First-principles data

## YSiSe$_{3}$ in P2$_{1}$/c
DFT (r2SCAN) results
occupation n_4d per Y atom: 1.6
occupation n_3p per Si atom: 2.4
occupation n_4p per Se atom: 4.6
selenium 4p band centre (filled states only, valence band top at zero): -2.41 eV

## CdNi$_{2}$Al in P4/mmm
r2SCAN+rVV10 results
computed band gap: 0.00 eV